Computed values

r²SCAN run on rhombohedral Sc₄Ru₂PdZn (R3̄m) finished: bulk modulus K = 128 GPa